DFT results

We ran r2SCAN on Ba2TeO5 [C2, monoclinic] and found that its excess energy of the non-polar reference phase over the polar crystal is 33.5 meV atom⁻¹.
When SmPtSi [I41md, tetragonal] is calculated with r2SCAN (remark: metallic, and in good metals electrons carry most of the heat), the B/G ratio is 2.90, the v_l is 4.33 km s⁻¹, the transverse elastic wave velocity v_t is 2.11 km s⁻¹, the average sound speed v_avg is 2.37 km s⁻¹, the Debye temperature (Θ_D) is 256 K and the minimum lattice thermal conductivity κ_min is 0.63 W/mK.
We ran r2SCAN on β-La2WO6 [P212121, orthorhombic] (at 300 K) and found that its Λ_median of heat-carrying phonons is 2.2 nm, its median v_g of heat-carrying phonons is 1.3 km s⁻¹ and its median lifetime of heat-carrying phonons is 1.7 ps.
When a WIr2Zn(001) slab [P4/mmm, tetragonal] (slab: large) is calculated with the study of adsorption in HSE06+D4 (starting from r²SCAN's structures), the ΔE_ads(NH3) at the HSE06-D4 level is -1.15 eV.
We ran r²SCAN with HSE06 band edges on the point defect N_O in double perovskite Ca2MgWO6 (site 4e at 0.26 0.72 0.45) (remark: further charges may be stable) and found that its zero-phonon line for electron capture in charge state 0 is 2.88 eV, its structural relaxation energy after a defect of charge 0 captures an electron is 1.45 eV, its mean phonon energy E_ph for capture of an electron by the 0 charge state is 56 meV, its lower-bound Huang-Rhys factor for capture of an electron by the defect with charge 0 is 25.8, its classical nonradiative multiphonon (NMP) barrier for electron capture in charge state 0 is 0.35 eV and its luminescence peak if a centre of charge 0 captures an electron radiatively is 1.43 eV.
We ran PBEsol on Co5Ni [Cmmm, orthorhombic] and found that its electronic density of states near the Fermi level (within about 0.2 eV) is 1.108 states/eV per atom, its degree of spin polarisation around E_F is -72.85 %, its G_Hill is 115.7 GPa, its Hill-averaged Young's modulus is 299.2 GPa, its largest single-site spin moment (m_max) is 1.679 Bohr magnetons and its Poisson's ratio (Voigt–Reuss–Hill average) is 0.293.
Measurements on Ag on SiC (6H) find a Schottky barrier for electrons of 1.45 eV (single crystal, n-type, terraced surface). When Ag (111) on top of SiC (11−20) (4H structure) is calculated with r²SCAN+rVV10 with HSE06 band edges, the n-type Schottky barrier is 1.63 eV.
When Tl3LaSc2Te6 [C2/m] is calculated with r²SCAN+rVV10, the formation energy relative to the convex hull is 15 meV atom⁻¹, the energy of cohesion is 4.04 eV/atom, the mass density is 6.71 g/cm^3 and the ΔE_f with SOC is -1.106 eV/atom.
We ran r²SCAN+rVV10 on CsCoRhSe3 [P21/m, monoclinic] and found that its atomic volume is 25 Å^3/atom.
When NiZnGa4 [I4/mcm] is calculated with r2SCAN, the volume-normalized absorption cross section of a small nanosphere in water (400–700 nm) is 8.3 μm²/μm³ and the volume-normalized absorption cross section of a small nanosphere in water (700–1350 nm) is 3.5 μm²/μm³.
When a sheet of Sc2CF2 [P-3m1] (1 layer) is calculated with HSE06+BSE, the ground-state direct-exciton binding energy is 0.842 eV and the energy of the first bright exciton is 1.499 eV.
When Cu2GeSeTe2 [Cmc21, orthorhombic] is calculated with PBEsol, the electronic density of states near the Fermi level (within about 0.4 eV) is 0.310 states/eV per atom, the G_Hill is 22.61 GPa, the Hill-averaged Young's modulus is 60.36 GPa, the highest zone-center phonon frequency of the computed cell is 225.2 1/cm, the Poisson's ratio (Voigt–Reuss–Hill average) is 0.335 and the polycrystalline longitudinal sound velocity is 3.885 km s⁻¹.
We ran r2SCAN on RbZn4As3 [R-3m, rhombohedral] and found that its ab-plane hole mass is 0.34 mₑ and its hole eff. mass (c direction) is 2.6 mₑ.
We ran HSE06 on Th2ZrS6 [P-62m, hexagonal] and found that its calculated lowest direct bandgap is 0.65 eV.
When LiAgSO4 [I-4, tetragonal] is calculated with r2SCAN, the CBM effective mass is 0.63 mₑ.
We ran r²SCAN+rVV10 on cubic C (110) on top of YF3 (010) and found that its d_min (film–substrate) is 2.68 angstrom.